With r2SCAN meta-GGA, we obtain for AgAuSe4 in P2/c an average frequency weighted by the Ag partial VDOS of 72 1/cm, an average frequency weighted by the Au partial VDOS of 106 1/cm and an average frequency weighted by the Se partial VDOS of 148 1/cm.
Calculations on ZnNiCrO4 in Imma with r2SCAN+U yield a magnetic moment of 0.57 μ_B/atom.
With r2SCAN+U, we obtain for AgCuIrO4 in Imma a DOS at EF with SOC of 0.55 per eV per atom.
Calculations on SrLa2ThN4 in No. 42 with r2SCAN+SOC yield a r2SCAN+SOC band gap of 0.69 eV.
Calculations on the I4/mmm MoSi2(101)/C2/m SrBi2O4(100) interface with r2SCAN+rVV10 with HSE06 band edges (remark: this method failed a lab check: a barrier's change between two metals on one substrate) yield an electron injection barrier of 0.95 eV and a hole injection barrier of 2.58 eV.
With r2SCAN meta-GGA, we obtain for Y2MgGe2 in P4/mbm a density of 5.15 g/cm³, an energy above the lowest-energy combination of other phases of -26 meV atom⁻¹, a cohesive energy Ec of 4.42 eV atom⁻¹ and a N(EF) of 0.25 per eV per atom.
Calculations on a (010)-oriented surface of Y2SiO4(CO3) in No. 2 (terminated by O (out of OC), with C (out of OC) and O beneath) with r2SCAN meta-GGA yield an energy of occupied surface states above the valence band maximum of 0.87 eV, an unoccupied surface-state depth (Ec − Ess) of 0.38 eV and an isotropic part of the surface stress tensor (positive for tension) of 2.4 N/m.
With r2SCAN meta-GGA, we obtain for ZrNi4Si2 in No. 136 a Vzz(Zr) of -2.16 ×10²¹ V/m², a quadrupole asymmetry parameter for zirconium of 0.41, an unsigned quadrupole coupling constant (QCC) of Zr of 9.18 MHz, a position of the highest-frequency peak in the zirconium NQR spectrum of 2.67 MHz, a Vzz(Ni) of 0.60 ×10²¹ V/m² and a quadrupole asymmetry parameter for nickel of 0.75.
Calculations on amorphous Mo–Ti–Al (61 at.% Mo, 26 at.% Ti and 13 at.% Al) with r2SCAN meta-GGA (remark: a learned potential made the glass; some cells are partly ordered; not converged) yield a thermopower S at T = 300 K of 2.6 uV/K.
Calculations on Sr2InBi4 in I4/mmm with r2SCAN+rVV10 yield an In 5s PDOS per atom integrated over occupied states of 1.7, an occupied In 5s band center relative to the Fermi level of -4.68 eV, an In 5p PDOS per atom integrated over occupied states of 1.8, a Bi 6s PDOS per atom integrated over occupied states of 1.8, an occupied Bi 6s band center relative to the Fermi level of -10.69 eV and a Bi 6p PDOS per atom integrated over occupied states of 3.6.
With DFT-LDA, we obtain for ordered ScAl0.5Ga0.5 in No. 38 (remark: doubtful: it includes the strain energy of another functional's geometry) a mixing enthalpy with respect to Cmcm ScGa and Cmcm ScAl of 8.466 meV atom⁻¹.
With r2SCAN meta-GGA, we obtain for W2NiP3 in No. 12 an E_f of -0.43 eV atom⁻¹.